First-principles data

Crystal	Symmetry	Functional	Enthalpy of formation [eV/atom]
MgRh2Sn	P4/mmm	DFT (r2SCAN)	-0.64